| Formula | Space group | Method | Result |
|---|---|---|---|
| HfVO4 | C2/m, monoclinic | r²SCAN | conventional cell volume (24 atoms) 311.0 Å³; volume per atom 12.96 Å³ |
| In2PN | R3m, rhombohedral | PET-OMAD-S (machine-learned potential) | cell volume (hexagonal axes) 242.0 Å³; number of atoms in the cell 12 |
| FeSbO4 | Cmmm, orthorhombic | r²SCAN+rVV10 | unit cell volume (12 atoms) 132.5 Å³; volume per atom 11.04 Å³ |
| Li2TaNbO6 | P4/m, tetragonal | SevenNet-l3i5 (machine-learned potential) | volume of the conventional unit cell 117.5 Å³; number of formula units Z 1 |
| CrNi9Al2 | P4/mmm, tetragonal | r²SCAN | volume of the unit cell 131.0 Å³; number of atoms in the cell 12; volume per atom 10.92 Å³ |
| HfZr3O8 | P-42m, tetragonal | SevenNet-0+D3(BJ) (machine-learned potential) | volume of the conventional unit cell 136.2 Å³; number of formula units Z 1; volume per atom 11.35 Å³ |
| Rb2GeBr4 | I4/mmm | PBE0 | unit cell volume (Z = 2) 524.4 Å³ |
| RuIr | P4/mmm, tetragonal | PW91 | cell volume (2 atoms) 28.25 Å³ |
| HfZrO4 | P-4m2, tetragonal | LDA | volume of the conventional unit cell (6 atoms) 63.96 Å³ |
| Rh2ZrGa | I4/mmm, tetragonal | r²SCAN | volume of the conventional unit cell 124.1 Å³; number of atoms in the cell 8; volume per atom 15.51 Å³ |
| SnZnTe2 | I4/mcm, tetragonal | GGA-PBEsol | cell volume 413.5 Å³; number of formula units Z 4 |
| YGaSi2 | P4/mmm, tetragonal | MACE-MPA-0 (machine-learned potential) | volume of the unit cell 73.90 Å³; number of atoms in the cell 4; volume per atom 18.47 Å³ |